DFT results

HSE06 run on AlGe2P (No. 25), temperature: 300 finished: average lattice thermal conductivity without isotope scattering at 300 K from the Boltzmann transport equation using HSE06 = 29.16 W/m·K, four-phonon scattering rate normalized to the total rate for heat-carrying phonons at 300 K (BTE at the HSE06 level) = 7.4 %, MFP below which phonons contribute 50% of κ_lat at 300 K (HSE06, BTE) = 194.5 nm, HSE06 isotope effect P = κ_pure/κ_nat − 1 on the lattice thermal conductivity at 300 K = 8.4 %